Calculated properties

compound	space group	case	theory	remark	result
MnPt₄	C2/m, no. 12	-	r2SCAN meta-GGA	-	calculated band gap Eg 0.00 eV
V₃Cr₃Ge₂	R32, no. 155	+1.6% biaxial strain in the (0001) plane	OFR2	-	density of electronic states g(E) within roughly 0.2 eV on either side of the Fermi level 0.523 states/eV per atom
Zn₂P₂S₇	C2, no. 5	at 300 K	r2SCAN meta-GGA	-	third-order anharmonic force in classically sampled thermal configurations as a percent of the harmonic force 16; percent of heat-carrying phonon scattering due to four-phonon processes 10; Wigner coherence term as a percentage of total κL 2
Li₃LuCl₆	C2, no. 5	-	r2SCAN meta-GGA	-	ΔEf -2.27 eV per atom
hexagonal perovskite Ba₃MgSb₂O₉	-	substitutional Ni on the Mg site, in the growth that favours it most	r2SCAN with HSE06 band edges	-	midgap formation energy 0.08 eV
SmCo₂Ge₂	I4/mmm, no. 139	-	PBEsol+SOC	-	net magnetic moment μ 1.15 Bohr magnetons per atom
YPd	Cmcm	Y 3d core level, reference: yttrium, in space group 194	r2SCAN meta-GGA	-	XPS binding energy referenced to EF 156.17 eV; chemical shift of the core level 0.37 eV; core-level shift in the initial-state approximation 0.08 eV; screening contribution to the core-level shift 0.29 eV
Rh₂Zn₂B	P4/mbm, no. 127	-	r2SCAN meta-GGA	-	N(EF) 0.25 per eV per atom
BaGaSb	P3m1, no. 156	at 600 K	r2SCAN+rVV10	-	κph 2.8 W/(m·K); kL (no isotope scattering) 2.8 W/(m·K); phonon thermal conductivity κph in grains of size 100 nm 2.4 W/(m·K); thermal diffusivity due to phonons 2.2 mm²/s; volumetric specific heat at constant volume 1.30 MJ/(m³ K); mode-heat-capacity-weighted average anharmonic linewidth as a percentage of frequency 3.0
Nb₂W₅	R-3m, no. 166	-	r2SCAN meta-GGA	metallic, and in good metals electrons carry most of the heat	electronic thermal conductivity κe at 300 K estimated using the Wiedemann-Franz law 160 W/(m·K); K/G 2.30; longitudinal sound velocity vL 5.21 km s⁻¹; transverse sound velocity 2.73 km s⁻¹; Debye sound velocity vD 3.06 km s⁻¹; Debye temperature TD 358 K; minimum lattice thermal conductivity κ_min 0.92 W/(m·K)
CdHg₂STe₂	Imm2, no. 44	(1 0 0) surface, 6.7 Å film	rev-vdW-DF2	doubtful: it includes the strain energy of another functional's geometry	surface energy γ 0.30 J/m²
AgSnAsSe₃	P2₁/m, no. 11	-	r2SCAN+rVV10	-	Ag 4d orbital occupancy per atom 9.8; barycentre of the filled part of the Ag 4d band referenced to the valence band edge Ev -4.14 eV; Sn 5s orbital occupancy per atom 1.9; barycentre of the filled part of the Sn 5s band referenced to the valence band edge Ev -5.86 eV; Sn 5p orbital occupancy per atom 1.8; As 4s orbital occupancy per atom 1.9
HfPd₆Au	P4/mmm, no. 123	-	r2SCAN meta-GGA	-	Hf 5d partial density of states at the Fermi level per eV per Hf atom 0.26; Pd 4d partial density of states at the Fermi level per eV per Pd atom 0.57; Au 5d partial density of states at the Fermi level per eV per Au atom 0.17
CsK₂AlAs₂	Ibam, no. 72	-	r2SCAN+rVV10	-	energy spacing of the two uppermost valence bands 0.22 eV
BaLaCuO₄	I4mm, no. 107	-	r2SCAN meta-GGA	-	K/G 1.98; longitudinal sound velocity vL 5.54 km s⁻¹; transverse sound velocity 3.05 km s⁻¹; Debye sound velocity vD 3.40 km s⁻¹; Debye temperature TD 419 K; minimum lattice thermal conductivity κ_min 1.1 W/(m·K)
Mg₃W₂Mo₃N₁₀	R3m, no. 160	(0001) surface	r2SCAN meta-GGA	may be polar	surface energy γ 2.24 J/m²
YPb₂SbO₆	C2/m, no. 12	+4.5% shear strain between [001] and [010]	MACE-MPA-0 (machine-learned potential)	-	softest optical mode frequency at q = 0 (negative if unstable) -43.28 cm⁻¹
NaNbF₆	R-3, no. 148	-	r2SCAN with spin–orbit coupling	-	SOC-induced valence-band spin splitting 0.00 meV; α (VB spin splitting) 0.00 eV Å; conduction-band split-off energy 0.13 eV; conduction-electron spin splitting 0.00 meV; conduction band spin splitting parameter αc 0.00 eV Å
Dy₃NiGaSe₇	P6₃, no. 173	double counting: following, bands: r2scan, kelvin: 600	r2SCAN+DMFT at 600 K with no U on the anions	4f levels left out	minimum of the magnetic-ion character at the VBM and at the CBM (DMFT, 0 if gapless or if the gap is set by a wide band) 21 %
Pt₈Ga₂Si	C2/m, no. 12	-	r2SCAN meta-GGA	-	real dielectric function ε1(633 nm) -2.5; ε″(633 nm) 23
K2MgS2	Ibam	-	r2SCAN+rVV10	-	closest Mg–S contact distance 2.45 Å; closest K–S contact distance 3.13 Å
LiMgPtAl	F-43m, no. 216	-	r2SCAN meta-GGA	-	CIELAB lightness L* 91; colour parameter a* -6; CIE b* 36; colour coordinate C* (CIELAB) 36
Zn4AsPI2	I-4	-	r2SCAN+rVV10	-	EFG Vzz (Zn) -13.5 ×10²¹ V/m²; Zn quadrupolar asymmetry parameter ηQ 0.33; abs(CQ) for Zn 39.9 MHz; Zn NQR frequency ν_NQR (highest line) 11.7 MHz; EFG Vzz (As) 1.06 ×10²¹ V/m²; As quadrupolar asymmetry parameter ηQ 0.00
YCu₂	Imma, no. 74	(0 0 1) surface, Y-terminated, with 2 Cu beneath	r2SCAN meta-GGA	-	outward displacement of the outermost Y atoms relative to the slab centre -0.26 Å